{"compound": "UCrO4", "space_group": "P2_1/c, monoclinic", "method": "MS-PBEl", "total magnetic moment per atom [Bohr magnetons per atom]": 0.67}
{"compound": "Ba2SrMoO6", "space_group": "I4/m, tetragonal", "system": "holes", "method": "r²SCAN+SOC", "remark": "The holes are so heavy that they may hop rather than move in bands, which the calculation assumes", "maximum S²σ/τ at 300 K [×10¹⁰ W/(m K² s)]": 21, "maximum S²σ/τ at 600 K [×10¹⁰ W/(m K² s)]": 23, "maximum S²σ/τ at 900 K [×10¹⁰ W/(m K² s)]": 26}
{"compound": "stannite Cu2CdSnSe4", "system": "magnesium at the copper position (Mg_Cu), at the chemical potential limit most favorable to the defect", "method": "r²SCAN with HSE06 band edges", "remark": "further charges may be stable", "energy of formation for net charge +1 with the electron chemical potential at the VBM [eV]": -0.15, "energy of formation for net charge 0 with the electron chemical potential at the VBM [eV]": 0.45}
{"compound": "Hf2TaMo3", "space_group": "P4mm, tetragonal", "method": "HSE06", "frequency of the lowest Γ-point optical mode (negative values denote imaginary frequencies) [1/cm]": -38.36}
{"compound": "CoMnSeO6", "space_group": "C2/c, monoclinic", "system": "evaluated at temperature T = 300 K", "method": "r²SCAN+U", "median v_g of heat-carrying phonons along the κ_max direction [km/s]": 3.3, "median lifetime of the phonons responsible for heat conduction along the easiest heat-flow direction [ps]": 9.6}
{"compound": "Hf2.25Ti0.75Ni20B6", "space_group": "Fm-3m, cubic", "system": "random alloy", "method": "r²SCAN", "volume per atom [Å³ per atom]": 10.1}
{"compound": "InVO4", "space_group": "C2/m", "method": "r²SCAN", "Bader partial charge averaged over In sites [e]": 2.03, "Bader partial charge averaged over V sites [e]": 2.35, "Bader partial charge averaged over O sites [e]": -1.09}
{"compound": "YPd3Ga4", "space_group": "P4/mmm, tetragonal", "method": "r²SCAN", "n(Y 4d) per atom summed over filled states": 1.8, "occupied Y 4d band center relative to the Fermi level [eV]": -2.31, "n(Pd 4d) per atom summed over filled states": 9.3, "occupied Pd 4d band center relative to the Fermi level [eV]": -3.70, "n(Ga 4s) per atom summed over filled states": 1.1, "occupied Ga 4s band center relative to the Fermi level [eV]": -6.72}
{"compound": "InNbB2O6", "space_group": "Pmn2_1, orthorhombic", "system": "holes", "method": "HSE06+SOC", "thermopower at 600 K for a doping level of 1e+18 cm⁻³ [μV K⁻¹]": 684, "thermopower at 600 K for a doping level of 1e+19 cm⁻³ [μV K⁻¹]": 486, "thermopower at 600 K for a doping level of 1e+20 cm⁻³ [μV K⁻¹]": 291, "thermopower at 600 K for a doping level of 1e+21 cm⁻³ [μV K⁻¹]": 118}
{"compound": "Y7FeBr12", "space_group": "P-1, triclinic", "method": "HSE06", "max abs(m) in Fe atomic spheres [μB]": 1.46, "max abs(m) in Y atomic spheres [μB]": 0.13}
{"compound": "Sr6NiPt", "space_group": "P312, trigonal", "method": "PBEsol", "volume per atom [Å³ per atom]": 39.6}
{"compound": "MgV2O2(BO3)", "space_group": "Pbam, orthorhombic", "method": "r²SCAN+U", "ΔE_f [eV per atom]": -2.69}
{"compound": "ordered Ga0.4Al0.6As0.6Sb0.4", "space_group": "Imm2, orthorhombic", "system": "biaxially strained by -1.5% in the (001) plane", "method": "r²SCAN", "remark": "without LO-TO splitting", "highest phonon wavenumber at q = 0 (without LO–TO splitting) [1/cm]": 378}
{"compound": "melt-quenched amorphous Si0.64N0.16O0.05H0.15 (density 2.135 g/cm³)", "method": "r²SCAN+rVV10", "remark": "a learned potential made the glass", "Young modulus [GPa]": 93.500, "mean bond length [Å]": 2.127, "formation energy per atom [eV per atom]": -0.290, "p [GPa]": -1.836}
{"compound": "Sr4Ru6O18F", "space_group": "I23, cubic", "system": "99Ru Mössbauer spectrum", "method": "r²SCAN", "chemical isomer shift of Ru relative to ruthenium metal [mm/s]": 0.07, "Ru Mössbauer quadrupole coupling constant e²qQ [mm/s]": -0.34, "principal EFG component V_zz at the Ru site [×10²¹ V/m²]": -4.33, "Ru quadrupolar asymmetry parameter η_Q": 0.15}
{"compound": "ScCoRhIn", "space_group": "F-43m, cubic", "method": "r²SCAN", "elastic stiffness C11 [GPa]": 194, "elastic stiffness C12 [GPa]": 100, "elastic stiffness C44 [GPa]": 82.7}